Compound, Space group, Case, Method, Remark, Result
scandium disilicide, "P6/mmm, No. 191", lattice parameters set to YSi2 values, DFT-r2SCAN, -, density of electronic states g(E) within roughly 0.2 eV on either side of the Fermi level 0.626 states/eV per atom; mean Fermi velocity ⟨vF⟩ 6.266 10⁵ m/s
CaMg2Cu4(1 0 0), "I4/mmm, No. 139", 13.1 Å thick, DFT-PBEsol, -, density of electronic states g(E) within roughly 0.2 eV on either side of the Fermi level 0.441 states/eV per atom
Ni2CuAl, "Pmmm, No. 47", -, DFT (LDA), -, density of electronic states g(E) within roughly 0.2 eV on either side of the Fermi level 0.350 states/eV per atom; mean Fermi velocity ⟨vF⟩ 5.290 10⁵ m/s
Ba2Au4Zn3Ga, "P-4m2, No. 115", under biaxial strain of +3% in the (001) plane, DFT (LDA), -, density of electronic states g(E) within roughly 0.2 eV on either side of the Fermi level 0.379 states/eV per atom
CaCd, "Pnma, No. 62", -, DFT-HSE06, -, density of electronic states g(E) within roughly 0.2 eV on either side of the Fermi level 0.619 states/eV per atom
MoNi3, "P63/mmc, No. 194", -, BEEF-vdW, -, density of electronic states g(E) within roughly 0.2 eV on either side of the Fermi level 1.080 states/eV per atom
Pd3Cu, "I4/mmm, No. 139", -, DFT-HSE06, "doubtful: the average over energy may be far from the value at the Fermi level itself, and can even change the other way", density of electronic states g(E) within roughly 0.2 eV on either side of the Fermi level 0.794 states/eV per atom
Rh2NiCu2Al5, Cm, -, DFT-r2SCAN, -, density of electronic states g(E) within roughly 0.2 eV on either side of the Fermi level 0.377 states/eV per atom
NbTa2Mo, Fm-3m, -, rSCAN, -, density of electronic states g(E) within roughly 0.2 eV on either side of the Fermi level 1.077 states/eV per atom; mean Fermi velocity ⟨vF⟩ 6.004 10⁵ m/s
Ni8Sn2Sb(0 0 1), "Immm, No. 71", 16.4 Å thick, DFT (LDA), -, density of electronic states g(E) within roughly 0.2 eV on either side of the Fermi level 0.765 states/eV per atom
MgSc3Pd2, -, "thin film exposing the (110) face, thickness t ≈ 12 Å", DFT-PBEsol, -, density of electronic states g(E) within roughly 0.2 eV on either side of the Fermi level 0.926 states/eV per atom
TaIr, "Cmcm, No. 63", -, OFR2, -, density of electronic states g(E) within roughly 0.2 eV on either side of the Fermi level 0.581 states/eV per atom; mean Fermi velocity ⟨vF⟩ 3.879 10⁵ m/s
NiHfAs2, "P4/nmm, No. 129", -, r²SCAN+rVV10, -, density of electronic states g(E) within roughly 0.2 eV on either side of the Fermi level 0.462 states/eV per atom
palladium disulfide, "Pnnm, No. 58", "+3.6% (100) biaxial strain, out-of-plane dimension fixed", DFT (LDA), -, density of electronic states g(E) within roughly 0.2 eV on either side of the Fermi level 0.556 states/eV per atom
Ta4Nb3, "P6/mmm, No. 191", under biaxial strain of -3.6% in the (0001) plane, DFT-PBEsol, -, density of electronic states g(E) within roughly 0.2 eV on either side of the Fermi level 0.805 states/eV per atom; energy relative to the unstrained structure 58.19 meV/atom; ⟨σ∥⟩ (tension positive) -15.79 GPa
CaPdBi, -, "thin film exposing the (100) face, approximately 11 Å thick, indexed in the unit cell of the ordered structure", DFT-r2SCAN, -, density of electronic states g(E) within roughly 0.2 eV on either side of the Fermi level 0.482 states/eV per atom
MnCo, "Pm-3m, No. 221", -, GW (G0W0@PBEsol), -, density of electronic states g(E) within roughly 0.2 eV on either side of the Fermi level 0.838 states/eV per atom; spin polarization near the Fermi level 91.83 %
LaCuP, "P63/mmc, No. 194", lattice parameters set to LaRhP values, TM, "doubtful: the average over energy may be far from the value at the Fermi level itself, and can even change the other way", density of electronic states g(E) within roughly 0.2 eV on either side of the Fermi level 0.824 states/eV per atom
Rh2NiAl4, R-3m, "(0001) surface, 6.7 Å film", DFT-HSE06, -, density of electronic states g(E) within roughly 0.2 eV on either side of the Fermi level 0.339 states/eV per atom
L1₂-ordered Pt3Ag(3 1 1), -, 5.9 Å thick, optB88-vdW, -, density of electronic states g(E) within roughly 0.2 eV on either side of the Fermi level 1.158 states/eV per atom
MgTi2Mo, "P4/mmm, No. 123", -, optB88-vdW, -, density of electronic states g(E) within roughly 0.2 eV on either side of the Fermi level 1.090 states/eV per atom; mean Fermi velocity ⟨vF⟩ 2.560 10⁵ m/s
WPd2, Immm, +2% biaxial strain in the (001) plane, DFT-r2SCAN, -, density of electronic states g(E) within roughly 0.2 eV on either side of the Fermi level 0.551 states/eV per atom; mean Fermi velocity ⟨vF⟩ 5.317 10⁵ m/s; energy relative to the unstrained structure 17.91 meV/atom; ⟨σ∥⟩ (tension positive) 9.301 GPa
Zr3CoSi2(1 0 0), "Pnma, No. 62", 10.5 Å thick, DFT-r2SCAN, -, density of electronic states g(E) within roughly 0.2 eV on either side of the Fermi level 0.625 states/eV per atom
SrAg2Al, "R3m, No. 160", lattice parameters set to SrAg2Zn values, DFT-HSE06, -, density of electronic states g(E) within roughly 0.2 eV on either side of the Fermi level 0.448 states/eV per atom; mean Fermi velocity ⟨vF⟩ 7.370 10⁵ m/s
Au3Cu2, "R-3m, No. 166", -, DFT (LDA), -, density of electronic states g(E) within roughly 0.2 eV on either side of the Fermi level 0.284 states/eV per atom
TiMoCu, "P4/nmm, No. 129", under biaxial strain of +0.75% in the (100) plane, DFT-r2SCAN, -, density of electronic states g(E) within roughly 0.2 eV on either side of the Fermi level 0.493 states/eV per atom; directionally averaged bare plasma frequency 4.535 eV; ρ × λ (directional average) 11.86 10⁻¹⁶ Ω m²; energy relative to the unstrained structure 1.719 meV/atom; ⟨σ∥⟩ (tension positive) 2.404 GPa
Ta7Mo, "P4/mmm, No. 123", under biaxial strain of +1% in the (001) plane, optPBE-vdW, -, density of electronic states g(E) within roughly 0.2 eV on either side of the Fermi level 1.300 states/eV per atom; ⟨σ∥⟩ (tension positive) 2.238 GPa
ZrRhAg2, "I4/mmm, No. 139", -, BEEF-vdW, -, density of electronic states g(E) within roughly 0.2 eV on either side of the Fermi level 0.301 states/eV per atom; mean Fermi velocity ⟨vF⟩ 5.622 10⁵ m/s
La2TiNbGe2, "P-4m2, No. 115", lattice parameters set to Y2TiNbGe2 values, HISS, -, density of electronic states g(E) within roughly 0.2 eV on either side of the Fermi level 0.593 states/eV per atom
BaMn2Al2, "I4/mmm, No. 139", lattice parameters set to BaMn2Sn2 values, r²SCAN-L, -, density of electronic states g(E) within roughly 0.2 eV on either side of the Fermi level 1.265 states/eV per atom; largest atomic spin magnetic moment 3.830 μ_B
BaCaGa, I4mm, -, HISS+SOC, -, density of electronic states g(E) within roughly 0.2 eV on either side of the Fermi level 0.677 states/eV per atom; mean Fermi velocity ⟨vF⟩ 4.547 10⁵ m/s
LaZn2InGe, "Imm2, No. 44", -, DFT-PBEsol, -, density of electronic states g(E) within roughly 0.2 eV on either side of the Fermi level 0.422 states/eV per atom; directionally averaged bare plasma frequency 3.589 eV; ρ × λ (directional average) 20.83 10⁻¹⁶ Ω m²